First-principles data

| compound | symmetry | functional | result |
|---|---|---|---|
| ScHfIr | Pnma, orthorhombic | r²SCAN | unscreened free-carrier plasma energy ħω_p 2.84 eV; lowest unscreened intraband plasma energy over electric-field directions 2.24 eV; lowest bulk plasmon energy 13.20 eV; solar absorptance at zero transmittance 50 %; T_lum (film thickness 10 nm) 27 %; bandwidth of hyperbolic dispersion 0.00 eV |
| LaZn2Al4 | Cmmm, orthorhombic | r²SCAN | unscreened free-carrier plasma energy ħω_p 5.33 eV; lowest unscreened intraband plasma energy over electric-field directions 4.30 eV; lowest bulk plasmon energy 13.78 eV; −ε′/ε″ (633 nm) 0.54; solar absorptance at zero transmittance 28 %; T_lum (film thickness 10 nm) 14 % |
| Sc4Mg5Pd2 | P2/m, monoclinic | r²SCAN | unscreened free-carrier plasma energy ħω_p 3.22 eV; lowest unscreened intraband plasma energy over electric-field directions 2.91 eV; lowest bulk plasmon energy 11.52 eV; −ε′/ε″ (633 nm) 0.55; solar absorptance at zero transmittance 35 %; T_lum (film thickness 10 nm) 35 % |
| germanium triphosphide (GeP3) | R-3m, rhombohedral | r²SCAN | unscreened free-carrier plasma energy ħω_p 4.33 eV; lowest unscreened intraband plasma energy over electric-field directions 3.86 eV; solar absorptance at zero transmittance 52 %; T_lum (film thickness 10 nm) 34 %; bandwidth of hyperbolic dispersion 0.00 eV; mean ε2 over 800–2500 nm (interband only, no Drude term) 21 |
| ZrCoNi2 | P4/mmm | r²SCAN | unscreened free-carrier plasma energy ħω_p 3.64 eV; lowest unscreened intraband plasma energy over electric-field directions 3.50 eV; lowest bulk plasmon energy 15.14 eV; solar absorptance at zero transmittance 41 %; T_lum (film thickness 10 nm) 8 %; bandwidth of hyperbolic dispersion 0.00 eV |
| Y2RuRh | P4/mmm, tetragonal | r²SCAN | unscreened free-carrier plasma energy ħω_p 5.76 eV; lowest unscreened intraband plasma energy over electric-field directions 5.65 eV; lowest bulk plasmon energy 11.46 eV; −ε′/ε″ (633 nm) 0.17; solar absorptance at zero transmittance 41 %; T_lum (film thickness 10 nm) 38 % |
| MgRh2Ge | P4/mmm | r²SCAN | unscreened free-carrier plasma energy ħω_p 3.56 eV; lowest unscreened intraband plasma energy over electric-field directions 3.11 eV; lowest bulk plasmon energy 19.32 eV; solar absorptance at zero transmittance 46 %; T_lum (film thickness 10 nm) 24 %; bandwidth of hyperbolic dispersion 0.00 eV |
| Ti3Rh4Cu | R-3m, rhombohedral | r²SCAN | unscreened free-carrier plasma energy ħω_p 3.10 eV; lowest unscreened intraband plasma energy over electric-field directions 2.73 eV; lowest bulk plasmon energy 10.99 eV; solar absorptance at zero transmittance 45 %; T_lum (film thickness 10 nm) 17 %; bandwidth of hyperbolic dispersion 0.00 eV |
| Ti4MoFe3 | P4/mmm, tetragonal | r²SCAN | unscreened free-carrier plasma energy ħω_p 4.53 eV; lowest unscreened intraband plasma energy over electric-field directions 3.10 eV; lowest bulk plasmon energy 10.38 eV; solar absorptance at zero transmittance 40 %; T_lum (film thickness 10 nm) 13 %; bandwidth of hyperbolic dispersion 0.00 eV |
| Ti2AgAl | P4/mmm, tetragonal | r²SCAN | unscreened free-carrier plasma energy ħω_p 4.59 eV; lowest unscreened intraband plasma energy over electric-field directions 3.65 eV; lowest bulk plasmon energy 14.85 eV; solar absorptance at zero transmittance 44 %; T_lum (film thickness 10 nm) 29 %; bandwidth of hyperbolic dispersion 0.00 eV |
| Y5Sb4Te | I4/mmm, tetragonal | r2SCAN+rVV10 | unscreened free-carrier plasma energy ħω_p 3.05 eV; lowest unscreened intraband plasma energy over electric-field directions 2.57 eV; lowest bulk plasmon energy 0.82 eV; width of the transparency window above the plasmon 0.05 eV; solar absorptance at zero transmittance 62 %; T_lum (film thickness 10 nm) 37 % |
| La2YIn3 | P4/mmm | r²SCAN | unscreened free-carrier plasma energy ħω_p 3.13 eV; lowest unscreened intraband plasma energy over electric-field directions 2.49 eV; lowest bulk plasmon energy 10.28 eV; −ε′/ε″ (633 nm) 0.24; solar absorptance at zero transmittance 39 %; T_lum (film thickness 10 nm) 21 % |
| Mn3Sn2Ge | P6/mmm, hexagonal | r²SCAN | unscreened free-carrier plasma energy ħω_p 4.24 eV; lowest unscreened intraband plasma energy over electric-field directions 3.42 eV; lowest bulk plasmon energy 16.75 eV; −ε′/ε″ (633 nm) 0.00; solar absorptance at zero transmittance 45 %; T_lum (film thickness 10 nm) 24 % |
| Cu6AuSi2 | C2/m, monoclinic | r²SCAN | unscreened free-carrier plasma energy ħω_p 5.94 eV; lowest unscreened intraband plasma energy over electric-field directions 5.19 eV; lowest bulk plasmon energy 15.54 eV; −ε′/ε″ (633 nm) 0.18; solar absorptance at zero transmittance 35 %; T_lum (film thickness 10 nm) 26 % |
| Ta2Te2Se | C2/m | r2SCAN+rVV10 | unscreened free-carrier plasma energy ħω_p 2.41 eV; lowest unscreened intraband plasma energy over electric-field directions 0.76 eV; lowest bulk plasmon energy 19.34 eV; solar absorptance at zero transmittance 61 %; T_lum (film thickness 10 nm) 36 %; bandwidth of hyperbolic dispersion 0.39 eV |
| La2Pd2Zn15 | R-3m, rhombohedral | r²SCAN | unscreened free-carrier plasma energy ħω_p 3.76 eV; lowest unscreened intraband plasma energy over electric-field directions 3.37 eV; lowest bulk plasmon energy 12.53 eV; −ε′/ε″ (633 nm) 0.42; solar absorptance at zero transmittance 31 %; T_lum (film thickness 10 nm) 21 % |
| C16H8Br6IS12 | P-1, triclinic | r2SCAN+rVV10 | unscreened free-carrier plasma energy ħω_p 0.78 eV; lowest unscreened intraband plasma energy over electric-field directions 0.04 eV; lowest bulk plasmon energy 0.52 eV; interband transition threshold 1.16 eV; width of the transparency window above the plasmon 0.64 eV; solar absorptance at zero transmittance 84 % |
| LaCu6Ge2 | P4/mmm, tetragonal | r²SCAN | unscreened free-carrier plasma energy ħω_p 5.20 eV; lowest unscreened intraband plasma energy over electric-field directions 5.00 eV; lowest bulk plasmon energy 14.12 eV; −ε′/ε″ (633 nm) 0.41; solar absorptance at zero transmittance 36 %; T_lum (film thickness 10 nm) 29 % |
| Hf3Pd2Zn3 | P-62m, hexagonal | r²SCAN | unscreened free-carrier plasma energy ħω_p 4.02 eV; lowest unscreened intraband plasma energy over electric-field directions 3.07 eV; lowest bulk plasmon energy 14.71 eV; −ε′/ε″ (633 nm) 0.32; solar absorptance at zero transmittance 39 %; T_lum (film thickness 10 nm) 24 % |
| CsPdSe | C2/m, monoclinic | r2SCAN+rVV10 | unscreened free-carrier plasma energy ħω_p 2.91 eV; lowest unscreened intraband plasma energy over electric-field directions 0.18 eV; lowest bulk plasmon energy 2.25 eV; width of the transparency window above the plasmon 0.66 eV; solar absorptance at zero transmittance 69 %; T_lum (film thickness 10 nm) 83 % |
| Ba3Tl4Sb4 | Immm, orthorhombic | r2SCAN+rVV10 | unscreened free-carrier plasma energy ħω_p 2.46 eV; lowest unscreened intraband plasma energy over electric-field directions 1.92 eV; lowest bulk plasmon energy 10.34 eV; solar absorptance at zero transmittance 51 %; T_lum (film thickness 10 nm) 23 %; bandwidth of hyperbolic dispersion 0.04 eV |
| Sc3PtGa3Ge2 | P-62m, hexagonal | r²SCAN | unscreened free-carrier plasma energy ħω_p 3.19 eV; lowest unscreened intraband plasma energy over electric-field directions 2.84 eV; lowest bulk plasmon energy 15.64 eV; solar absorptance at zero transmittance 48 %; T_lum (film thickness 10 nm) 18 %; bandwidth of hyperbolic dispersion 0.00 eV |
| La2PdZn3 | Pmm2 | r²SCAN | unscreened free-carrier plasma energy ħω_p 3.64 eV; lowest unscreened intraband plasma energy over electric-field directions 3.04 eV; lowest bulk plasmon energy 11.82 eV; −ε′/ε″ (633 nm) 0.86; solar absorptance at zero transmittance 33 %; T_lum (film thickness 10 nm) 36 % |
| ScHf2N2 | Immm, orthorhombic | r²SCAN | unscreened free-carrier plasma energy ħω_p 4.38 eV; lowest unscreened intraband plasma energy over electric-field directions 3.62 eV; lowest bulk plasmon energy 14.50 eV; solar absorptance at zero transmittance 49 %; T_lum (film thickness 10 nm) 36 %; bandwidth of hyperbolic dispersion 0.00 eV |